r2SCAN+U gives hexagonal CuFeSc2O5 in #194 an energy lowering from the most stable collinear to a spiral spin structure of 15.9 meV per magnetic atom, a spin-spiral wavelength λ of 5 angstrom, a canting angle from collinear alignment of the spin spiral's closest spins that rotate relative to each other of 60 degrees and a turn angle per unit length of the magnetic spiral of 733 ° per nm.